Simulation summary

A (100)-oriented surface of FePdSi₂Y in I4̄m2, tetragonal (5.9 Å slab) was studied in hybrid DFT (HSE06) (remark: doubtful), where its electronic density of states near the Fermi level (within about 0.2 eV) equals 0.365 states/eV per atom.

Within GAM, Mg2HfZrRh2Ga2 in P-4m2 is found to have an electronic density of states near the Fermi level (within about 0.2 eV) of 0.533 states/eV per atom.

CePd₂Sb₂Zr in P3̄m1, trigonal was studied in DFT (r2SCAN) (remark: not the ground state), where its electronic density of states near the Fermi level (within about 0.2 eV) equals 1.751 states/eV per atom, its degree of spin polarisation around E_F equals 69.22 % and its largest single-site spin moment (m_max) equals 0.910 μB.

Within DFT (r2SCAN), Pd₂Ti₅ in I4/mmm, tetragonal is found to have an electronic density of states near the Fermi level (within about 0.2 eV) of 1.142 states/eV per atom.

Within DFT (r2SCAN), Si₆TaTiV in Fmm2, orthorhombic is found to have an electronic density of states near the Fermi level (within about 0.2 eV) of 0.415 states/eV per atom.

Within DFT (PBEsol), Sc3Mn2Pd in P4/mmm (on the lattice of Ti3Mn2Pd) is found to have an electronic density of states near the Fermi level (within about 0.2 eV) of 0.932 states/eV per atom, a degree of spin polarisation around E_F of -70.08 % and a largest single-site spin moment (m_max) of 1.285 μB.

Within DFT (PBEsol), W2Mo2CrN5 in P3m1 is found to have an electronic density of states near the Fermi level (within about 0.2 eV) of 0.615 states/eV per atom.

A (101̄1)-oriented surface of Cu₆Pt in R3̄, rhombohedral (12.9 Å slab) was studied in HSEsol, where its electronic density of states near the Fermi level (within about 0.2 eV) equals 0.247 states/eV per atom.